DFT (r2SCAN) gives Y2Sc4In3C3 [C2/c] an energy above the ground-state hull of 41 meV/atom, a crystal binding energy relative to isolated atoms of 5.18 eV atom⁻¹, a DOS at E_F of 0.50 per eV per atom, a Sommerfeld parameter γ from the bare DOS at E_F of 14.0 mJ/(mol K²) and a mass per unit volume of 5.20 g/cm³.
DFT (r2SCAN) predicts that YFe4Ge6 [I-42m] has an energy above the ground-state hull of 108 meV/atom, a crystal binding energy relative to isolated atoms of 4.31 eV atom⁻¹, a DOS at E_F of 0.09 per eV per atom, a Sommerfeld parameter γ from the bare DOS at E_F of 2.4 mJ/(mol K²) and a mass per unit volume of 7.35 g/cm³.
DFT (r2SCAN) gives Pd4Au4Zn [I4/mmm] an energy above the ground-state hull of 48 meV/atom, a crystal binding energy relative to isolated atoms of 3.70 eV atom⁻¹, a DOS at E_F of 0.34 per eV per atom, a Sommerfeld parameter γ from the bare DOS at E_F of 7.29 mJ/(mol K²), a mass per unit volume of 14.86 g/cm³ and a DFT+SOC formation energy of -0.200 eV atom⁻¹.
DFT (r2SCAN) predicts that Ta6MnFe [I4/mmm] has an energy above the ground-state hull of 54 meV/atom, a crystal binding energy relative to isolated atoms of 6.96 eV atom⁻¹, a DOS at E_F of 0.55 per eV per atom, a Sommerfeld parameter γ from the bare DOS at E_F of 10.32 mJ/(mol K²), a mass per unit volume of 15.32 g/cm³ and a DFT+SOC formation energy of -0.017 eV atom⁻¹.
DFT (r2SCAN) gives Y6BiAs2P3 [C2/m] an energy above the ground-state hull of 39 meV/atom, a crystal binding energy relative to isolated atoms of 5.27 eV atom⁻¹, a DOS at E_F of 0.10 per eV per atom, a Sommerfeld parameter γ from the bare DOS at E_F of 3.0 mJ/(mol K²), a mass per unit volume of 5.49 g/cm³ and a DFT+SOC formation energy of -1.691 eV atom⁻¹.
DFT (r2SCAN) predicts that La12ZnSn3 [P4/mmm] has an energy above the ground-state hull of 29 meV/atom, a crystal binding energy relative to isolated atoms of 4.08 eV atom⁻¹, a DOS at E_F of 1.29 per eV per atom, a Sommerfeld parameter γ from the bare DOS at E_F of 48.8 mJ/(mol K²), a mass per unit volume of 6.82 g/cm³ and a DFT+SOC formation energy of -0.432 eV atom⁻¹.
DFT (r2SCAN) gives Ti2VMo [Fm-3m] an energy above the ground-state hull of 25 meV/atom, a crystal binding energy relative to isolated atoms of 4.96 eV atom⁻¹, a DOS at E_F of 0.96 per eV per atom, a Sommerfeld parameter γ from the bare DOS at E_F of 9.08 mJ/(mol K²) and a mass per unit volume of 6.34 g/cm³.
DFT (r2SCAN) gives ZnPt2RhO6 [Cmmm] an energy above the ground-state hull of 69 meV/atom, a crystal binding energy relative to isolated atoms of 4.39 eV atom⁻¹, a DOS at E_F of 0.34 per eV per atom, a Sommerfeld parameter γ from the bare DOS at E_F of 8.0 mJ/(mol K²), a mass per unit volume of 9.79 g/cm³ and a DFT+SOC formation energy of -0.876 eV atom⁻¹.
DFT (r2SCAN) gives Sc3Mn3Ge2Si [P-62m] an energy above the ground-state hull of 0.0 meV/atom, a crystal binding energy relative to isolated atoms of 4.50 eV atom⁻¹, a DOS at E_F of 0.57 per eV per atom, a Sommerfeld parameter γ from the bare DOS at E_F of 12.06 mJ/(mol K²) and a mass per unit volume of 5.17 g/cm³.
r2SCAN+U predicts that Cu2NiGeO4 [Fmm2] has an energy above the ground-state hull of 217 meV/atom, a DOS at E_F of 0.13 per eV per atom, a Sommerfeld parameter γ from the bare DOS at E_F of 2.40 mJ/(mol K²) and a mass per unit volume of 5.78 g/cm³.
DFT (r2SCAN) predicts that Mg5Pt2AgIn2 [P4/mbm] has an energy above the ground-state hull of 133 meV/atom, a crystal binding energy relative to isolated atoms of 3.17 eV atom⁻¹, a DOS at E_F of 0.35 per eV per atom, a Sommerfeld parameter γ from the bare DOS at E_F of 8.3 mJ/(mol K²), a mass per unit volume of 7.19 g/cm³ and a DFT+SOC formation energy of -0.397 eV atom⁻¹.
DFT (r2SCAN) predicts that TiTa4Nb3 [Pmmm] has an energy above the ground-state hull of 31 meV/atom, a crystal binding energy relative to isolated atoms of 6.95 eV atom⁻¹, a DOS at E_F of 1.31 per eV per atom, a Sommerfeld parameter γ from the bare DOS at E_F of 24.72 mJ/(mol K²), a mass per unit volume of 12.18 g/cm³ and a DFT+SOC formation energy of 0.018 eV atom⁻¹.